First-principles data

| crystal | space group | method | result |
|---|---|---|---|
| rhombohedral SnGeTeSe | R3m | r2SCAN+rVV10 | atomic volume 27.6 A^3/atom |
| ZnSnSb2 (110)/YF3 (010) heterojunction | - | r2SCAN+rVV10 with HSE06 band edges | valence band offset ΔEv (positive if lower in YF3) 6.18 eV; conduction band offset ΔEc (positive if lower in YF3) -3.77 eV |